Calculated properties

Q: What does r2SCAN meta-GGA give for orthorhombic NaTaO3 (space group Pnma)?
A: The total magnetic moment per atom is 0.0 Bohr magnetons per atom.